Computed values

CaSc2VO6 [P1, #1] by r²SCAN+U -> cell volume (Z = 1) 117.5 Å³